Calculated properties

Ag2CuAlSe4 (I-4)
functional: DFT-r2SCAN
unit cell volume (Z = 2): 379.7 Å³